{"compound": "Fe3Al2Si", "space_group": "P-3m1", "method": "r2SCAN", "density [g/cm³]": 6.17, "energy above competing phases [meV/atom]": 66, "cohesive energy [eV/atom]": 4.51, "states at Fermi level [per eV per atom]": 0.46}
{"compound": "melt-quenched amorphous 51.5La2O3–36.4HfO2–12.1SiO2 (mol%)", "method": "r²SCAN+rVV10", "remark": "a learned potential made the glass", "density [g/cm³]": 6.643, "Young's modulus [GPa]": 89.022, "mean coordination of the cations": 6.341, "mean bond length [Å]": 2.346, "formation energy [eV/atom]": -3.691}
{"compound": "rhombohedral potassium iodate", "space_group": "R3c", "method": "r2SCAN", "density [g/cm³]": 4.02, "energy above competing phases [meV/atom]": -91, "cohesive energy [eV/atom]": 3.13, "experimental value": "KIO3 (P1): density = 3930 kg/m³, or 3.93 g/cm³ (305 K)"}
{"compound": "tetragonal FeCoAu2", "space_group": "P4/nmm", "method": "r2SCAN", "density [g/cm³]": 14.57, "energy above competing phases [meV/atom]": 18, "cohesive energy [eV/atom]": 4.15, "states at Fermi level [per eV per atom]": 0.31}
{"compound": "melt-quenched amorphous Hf12.5Al25O62.5", "method": "r²SCAN+rVV10", "remark": "a learned potential made the glass", "density [g/cm³]": 5.79}
{"compound": "tetragonal Ga4P2AsSb", "space_group": "P-42m", "method": "r2SCAN", "density [g/cm³]": 4.882, "mean distance to the nearest neighbour [Å]": 2.432, "lattice constant a [Å]": 5.671, "lattice constant c [Å]": 5.684, "mean distance from the Ga site to its 4 nearest neighbours [Å]": 2.460}
{"compound": "monoclinic Zn3GaN3", "space_group": "P2/m", "method": "r2SCAN", "density [g/cm³]": 6.29, "energy above competing phases [meV/atom]": 39, "cohesive energy [eV/atom]": 3.26}
{"compound": "cubic ZrCo4Pt", "space_group": "F-43m", "method": "r2SCAN", "density [g/cm³]": 11}
{"compound": "orthorhombic GdYO3", "space_group": "Pnma", "method": "r2SCAN", "density [g/cm³]": 6.69}
{"compound": "melt-quenched amorphous Ge48Sb14Te38", "method": "r²SCAN+rVV10", "remark": "a learned potential made the glass", "density [g/cm³]": 5.56}
{"compound": "tetragonal ScSnSbO6", "space_group": "P42nm", "method": "r2SCAN", "density [g/cm³]": 5.91, "energy above competing phases [meV/atom]": 0, "cohesive energy [eV/atom]": 5.31}
{"compound": "rhombohedral Al2Ti5N3", "space_group": "R-3m", "method": "r2SCAN", "density [g/cm³]": 4.51, "energy above competing phases [meV/atom]": 9, "cohesive energy [eV/atom]": 5.92, "states at Fermi level [per eV per atom]": 0.53}